crystal & space group & theory & result \\
\hline
Na8InHg3Pb4 & P-6m2 & PET-MAD-S 1.6 (machine-learned potential) & cell volume V 466.6 Å³; number of atoms in the cell 16 \\
Ag1 Ca8 Ni2 & P-1 & DFT-r2SCAN & unit cell volume 347.1 Å³; number of formula units Z 1 \\
B2 C2 Ca1 & I4/mcm & DFT-r2SCAN & unit cell volume 425.2 Å³; number of atoms in the cell 40 \\
Ac2 H2 Se1 Te1 & P-3m1 & DFT-HSE06 & volume of the unit cell 140.7 Å³; number of atoms in the cell 6; volume per atom 23.45 Å³ \\
Cu2 Ni1 O4 & P-1 & r2SCAN+U & cell volume V 71.75 Å³; number of formula units Z 1 \\
As1 Au1 Cl6 K2 & Fm-3m & DFT-PBEsol & unit cell volume 1049 Å³; number of atoms in the cell 40; volume per atom 26.22 Å³ \\
C4H3KN2O4 & C2/c & r2SCAN+rVV10 & cell volume 1242 Å³; number of atoms in the cell 112 \\
Ag1 Cd2 Cu3 Ge2 Se4 Te4 & P1 & DFT-PBEsol & volume of the conventional unit cell (Z = 1) 414.4 Å³ \\
AgCuCdSiSe4 & I-4 & DFT-r2SCAN & cell volume V 383.2 Å³; number of atoms in the cell 16 \\
Cu1 Ti1 V2 & F-43m & DFT-r2SCAN & cell volume V 216.9 Å³; number of atoms in the cell 16 \\
Ba1 Na1 Nd1 O6 W1 & F-43m & DFT-r2SCAN & unit cell volume 610.8 Å³; number of formula units Z 4 \\
La2 Pt3 Si5 & Ibam & DFT-r2SCAN & volume of the conventional unit cell 723.2 Å³; number of formula units Z 4; volume per atom 18.08 Å³ \\
PbNpBO6 & C2 & DFT-r2SCAN & cell volume V (18 atoms) 242.5 Å³ \\
Al1 Li1 S2 & Ibam & DFT-PBE & cell volume V 374.9 Å³; number of formula units Z 4 \\
As4 Fe2 Mn1 Mo1 & Pm & PET-OMat-S (machine-learned potential) & volume of the conventional unit cell 118.5 Å³; number of formula units Z 1 \\
Cs1 O4 Rb3 & C2 & DFT-r2SCAN & cell volume 369.7 Å³; number of formula units Z 2 \\